Calculated properties

When the N<sub>O</sub>-N<sub>O</sub> associate in IGZO in P2/m, no. 10 (ordered alloy) is calculated with r²SCAN, the minimum computed energy of the pair at 4.22 Å relative to the pair at its shortest separation (total charge -2) is 0.11 eV and the minimum computed energy of the pair at 4.41 Å relative to the pair at its shortest separation (total charge -2) is 0.06 eV.